Calculated properties

According to r2SCAN+rVV10 shifted to the HSE06 gap, trigonal ZrInNaBr₆ in P-31c, no. 163 has a refractive index at long wavelengths of 2.09, an electronic permittivity of 4.37, a refractive index at 589 nm of 2.31, a birefringence at long wavelengths of 0.022, a birefringence at 589 nm of 0.048 and an onset of direct absorption at 1 per μm of 2.50 eV.
According to r²SCAN, cubic PtNb₆Sb in Pm-3, no. 200 has a calculated band gap of 0.0 eV.
At the r2SCAN+rVV10 with HSE06 band edges level, HgCdTe₂ (100) [zincblende (110)] on Bi₂Al₄O₉ (100) shows a valence offset (film less substrate) of 0.69 eV and a conduction offset (film less substrate) of -2.74 eV.
At the r²SCAN level, orthorhombic BiRh₂Y₆ in Immm, no. 71 shows a mean Bader charge (Y) of 1.17 e, a mean Bader charge (Rh) of -2.53 e and a mean Bader charge (Bi) of -1.99 e.
At the r2SCAN+U level, orthorhombic GaMnYO₅ in Pbam, no. 55 shows a mean electron mass of 0.74 m_e.
According to SevenNet-l3i5 (machine-learned potential), monoclinic ordered AlTe₀.₅Se₀.₅ in C2, no. 5 has an energy of formation of -0.3 eV/atom.
According to r2SCAN+rVV10, trigonal AgRh₂Ba₆ in P-31m, no. 162 has a density of 4.83 g/cm³, an energy above competing phases of 30 meV/atom, a cohesive energy of 3.31 eV/atom and a states at Fermi level of 0.72 per eV per atom.
At the r²SCAN level, Sr3Pt7Sn2 in R-3m shows a reflectance (450 nm) of 49 %, a reflectance (550 nm) of 57 %, a reflectance (633 nm) of 63 % and a reflectance (650 nm) of 63 %.
According to GGA-PBEsol, cubic NbFeF₆ in Fm-3m, no. 225 has a lowest optical phonon at the zone centre (negative if imaginary) of 37.09 cm⁻¹.
According to r2SCAN+rVV10, SrLaO2I in Cmcm has a shear modulus of 21.0 GPa, a Young's modulus of 53.5 GPa, a Poisson ratio of 0.28, a density of 5.34 g/cm³, a hydrostatic bulk modulus of 37.3 GPa and a universal anisotropy index of 2.3.
At the mBJ level, trigonal Mg₂CaSb₂ in P-3m1, no. 164 shows a calculated band gap of 1.3 eV.
At the r2SCAN+rVV10 with HSE06 band edges level, interstitial H in P2N6H10S in P21/c (in equilibrium with the phases into which the crystal would decompose) shows a formation energy with Fermi level in mid gap of 1.26 eV.
At the HSE level, cubic LuF₃ in Pm-3m, no. 221 (started as Pm-3m) shows a calculated band gap of 9.0 eV.
At the r2SCAN+rVV10 level, BiTa2S7 in P21/m shows a volume of 22 Å³/atom.
According to r2SCAN+rVV10 with HSE06 band edges, Cd on Te's site in MgCdTe2 in R3m (site 3a at 0 0 0.88, in the growth that favours it most) has a formation energy with Fermi level at valence band top (charge +2) of 0.26 eV, a formation energy with Fermi level at valence band top (charge +1) of 1.25 eV, a formation energy with Fermi level at valence band top (charge 0) of 2.27 eV, a formation energy with Fermi level at valence band top (charge -1) of 4.24 eV, a formation energy with Fermi level at valence band top (charge -2) of 6.68 eV and a formation energy with Fermi level at valence band top (charge -3) of 9.46 eV.
According to r²SCAN, hexagonal In₃AgPt₂Y₃ in P-62m, no. 189 has a reflectance (450 nm) of 47 %, a reflectance (550 nm) of 54 %, a reflectance (633 nm) of 53 % and a reflectance (650 nm) of 54 %.
According to r²SCAN, glassy Zr₃Mo (remark: a learned potential made the glass; this method failed its lab check) has a total thermal conductivity (100 K) of 2.31 W/(m K), a total thermal conductivity (150 K) of 3.28 W/(m K), a total thermal conductivity (200 K) of 4.21 W/(m K), a total thermal conductivity (250 K) of 5.12 W/(m K), a total thermal conductivity (400 K) of 7.87 W/(m K) and a total thermal conductivity (500 K) of 9.72 W/(m K).
According to r²SCAN, monoclinic Ta₂Mg₃O₈ in C2/c, no. 15 has a rms displacement along one axis at 298 K (Mg) of 0.090 Å, a rms displacement along one axis at 298 K (Ta) of 0.071 Å and a rms displacement along one axis at 298 K (O) of 0.091 Å.
At the r²SCAN level, the (01-13) surface of trigonal Cu₄Ba₃P₂ in P-3m1, no. 164 shows an adsorption energy of whole NH3 in r2SCAN of -0.71 eV.
According to DFT-LDA, tetragonal B₃N₂P in I-4m2, no. 119 (remark: doubtful: it includes the strain energy of another functional's geometry) has an energy of formation of -0.7 eV/atom.
At the r²SCAN level, 99Ru Mössbauer spectroscopy of rhombohedral RhRuLa₆ in R-3, no. 148 shows an isomer shift against Ru metal (Ru) of 0.46 mm/s, a quadrupole coupling (Ru) of -0.01 mm/s, a field gradient Vzz (Ru) of -0.086 ×10²¹ V/m² and a field gradient's asymmetry (Ru) of 0.00.
At the HSE level, Ta at the Al position (Ta_Al) in AlN glass (mean over sites) (remark: this method failed its lab check in oxides; a learned potential made the glass) shows a transition level above valence band (+2/+1) of 2.11 eV, a transition level below conduction band (+2/+1) of 1.41 eV, a transition level above valence band (+1/0) of 2.51 eV, a transition level below conduction band (+1/0) of 1.01 eV and a transition level above valence band (0/-1) of 3.15 eV.
At the r2SCAN shifted to the HSE06 gap level, Ba4SrO5 in I4/m shows an onset of direct absorption at 1 per μm of 3.73 eV, a calculated onset above band gap of 0.24 eV, an onset of direct absorption at 10 per μm of 4.86 eV, a direct absorption at 589 nm of 0.00 per μm and an efficiency of an ideal solar cell 0.5 μm thick by direct absorption of 0.5 %.
At the r²SCAN level, the (01-11) surface of trigonal TaHfN in P3m1, no. 156 shows a surface energy of 2.1 J/m2.
At the r²SCAN level, tetragonal Co₆Sc₂B in I4/mmm, no. 139 shows an elastic constant (C11) of 265 GPa, an elastic constant (C12) of 140 GPa, an elastic constant (C13) of 97.1 GPa, an elastic constant (C33) of 226 GPa, an elastic constant (C44) of 85.8 GPa and an elastic constant (C66) of 34.3 GPa.
At the r2SCAN+U level, monoclinic NaFe₃S₂O₁₄H₆ in C2, no. 5 shows a bulk over shear modulus of 1.48, a longitudinal sound speed of 6.02 km/s, a transverse sound speed of 3.59 km/s, a mean sound speed of 3.98 km/s, a Debye temperature of 552 K and a minimum lattice thermal conductivity of 1.6 W/(m K).
At the r²SCAN level, orthorhombic Sn₅ZnSr in Pbam, no. 55 shows a net moment of 0.0 μB/atom.
At the r2SCAN+rVV10 level, triclinic C₁₆H₁₁AgN₄O₃ in P-1, no. 2 shows an energy above hull of 468 meV/atom, a cohesive energy of 5.05 eV/atom and a density of 1.85 g/cm³.
At the r2SCAN+rVV10 level, the (110) surface of Ba3P2O in Pbam (ending in 2 Ba over P, from the bulk band edges) shows a surface electron affinity of 1.1 eV.
According to r2SCAN+rVV10, orthorhombic Zr₆FeCl₁₄ in Cmce, no. 64 (at 300 K) has a lattice thermal conductivity of 1.5 W/(m K), an isotopically pure lattice thermal conductivity of 1.5 W/(m K), a lattice thermal conductivity in 100 nm grains of 1.0 W/(m K), a lattice thermal diffusivity of 1.0 mm²/s, an isochoric heat capacity of 1.49 MJ/(m³ K) and a heat capacity weighted anharmonic linewidth percent of frequency of 1.8.
According to r²SCAN, AgMg2Nb2O8 in P-1 has an elastic constant (C44) of 37.0 GPa, an elastic constant (C55) of 50.0 GPa, an elastic constant (C66) of 66.3 GPa, an elastic constant (C14) of -6.0 GPa, an elastic constant (C15) of 32.3 GPa and an elastic constant (C16) of 13.2 GPa.
At the G0W0 from r2SCAN level, orthorhombic AlNd₃LaLiO₈ in Amm2, no. 38 (remark: 4f levels left out) shows a least direct gap by G0W0 from r2SCAN of 4.46 eV and an excess of the least direct gap over the band gap by G0W0 from r2SCAN of 0.00 eV.